Simulation summary

According to r2SCAN, LaMgPd in No. 189 has a unit-cell volume of 216.4 Å³ and a number of formula units Z of 3.
At the r2SCAN level, Ti3ZnGa6 in Cmmm shows a unit-cell volume (Z = 2) of 303.6 Å³.